Calculated properties

formula  space group  method  result
N₇NaP₄  C2/c, No. 15  DFT-HSE06  unit-cell volume 528.5 Å³; number of atoms in the cell 48
Al₂Ru₃Si  P4/mmm, No. 123  DFT-PBEsol  unit-cell volume (Z = 1) 76.97 Å³
Au₂HgIn₂Sn  P4̄m2, No. 115  DFT-r2SCAN  unit-cell volume (6 atoms) 144.1 Å³; volume per atom 24.02 Å³
SiO2  Fd-3m  rigid-ion Morse (force field)  unit-cell volume (24 atoms) 408.3 Å³